Calculated properties

rhombohedral LaCaPS [No. 160]; r2SCAN+rVV10; nearest neighbours (La–P): 2.90 Å; nearest neighbours (Ca–P): 2.94 Å; nearest neighbours (Ca–S): 2.95 Å
hexagonal Zr-Zn compound Zr5Zn4 [No. 193]; r²SCAN; nearest neighbours (Zr–Zn): 2.79 Å; nearest neighbours (Zr–Zr): 2.88 Å
trigonal magnesium indium telluride (Mg2In2Te5) [No. 164]; r2SCAN+rVV10; nearest neighbours (In–Te): 2.71 Å; nearest neighbours (Mg–Te): 2.89 Å
rhombohedral rubidium bismuth plutonium selenide (Rb4BiPu3Se8) [No. 166]; r2SCAN+rVV10; nearest neighbours (Pu–Se): 2.94 Å; nearest neighbours (Bi–Se): 2.97 Å; nearest neighbours (Rb–Se): 3.41 Å
SrLaMg4Pt2 [Amm2]; r²SCAN; nearest neighbours (Mg–Pt): 2.75 Å; nearest neighbours (Sr–Pt): 3.05 Å; nearest neighbours (La–Pt): 3.11 Å
rhombohedral sodium protactinium sulfide (Na7PaS6) [No. 146]; r²SCAN; nearest neighbours (Pa–S): 2.66 Å; nearest neighbours (Na–S): 2.70 Å
monoclinic Sr3Si2As4 [No. 15]; r2SCAN+rVV10; nearest neighbours (Si–As): 2.33 Å; nearest neighbours (Sr–As): 3.10 Å
CrNi9Si2 [P4/mmm]; r²SCAN; nearest neighbours (Ni–Ni): 2.44 Å; nearest neighbours (Ni–Si): 2.45 Å; nearest neighbours (Cr–Ni): 2.47 Å